DFT results

compound, symmetry, theory, result
Ru2NbTi, #225, r2SCAN+rVV10, unit cell volume (16 atoms) 242.2 Å³
Sr2KAsO, #123, DFT-r2SCAN, cell volume V 125.9 Å³; number of atoms in the cell 5
Hf2WVC4, #166, DFT-PBEsol, cell volume V (hexagonal axes) 258.2 Å³; number of atoms in the cell 24; volume per atom 10.76 Å³
Mn2CrMgB4, #47, SevenNet-l3i5 (machine-learned potential), volume of the conventional unit cell (Z = 1) 71.59 Å³
SnHfSr3BaO7S, #12, DFT-r2SCAN, unit cell volume (56 atoms) 923.4 Å³
BiIn2Nd, #123, r2SCAN+rVV10, cell volume (8 atoms) 219.0 Å³
UCs4O5, #87, DFT-r2SCAN, volume of the conventional unit cell (20 atoms) 521.6 Å³; volume per atom 26.08 Å³
Tl2MgTe2, Ibam, r2SCAN+rVV10, unit cell volume 687.8 Å³; number of formula units Z 4
SrP, #189, r2SCAN+rVV10, volume of the unit cell (12 atoms) 337.7 Å³
InMg2AgO4, #121, DFT-HSE06, unit cell volume 221.8 Å³; number of formula units Z 2; volume per atom 13.86 Å³
fcc Ag, -, DFT-PBEsol, unit-cell volume 66.58 Å³; number of atoms in the cell 4
Sn2Pd8Ge, #123, DFT-r2SCAN, volume of the conventional unit cell 177.0 Å³; number of formula units Z 1